DFT results

According to HSE06 + SOC, the Ge–AlSb0.4375P0.5625 heterointerface grown on Ge(110) has a VBM of the first layer relative to the second layer of 0.740 eV, a theoretical E_g(first layer) of 0.716 eV and a theoretical E_g(second layer) of 1.159 eV.
According to r²SCAN, Hf2InZn2 (P4/mbm, No. 127) has a theoretical VBM–CBM gap of 0.00 eV.